{"compound": "tetragonal Cs2AlGaF8", "space_group": "I4/mmm", "method": "LDA", "remark": "doubtful: it includes the strain energy of another functional's geometry", "energy of mixing ΔE_mix (reference states: CsAlF4 and CsGaF4, both in space group P4/mmm) [meV per atom]": 0.992}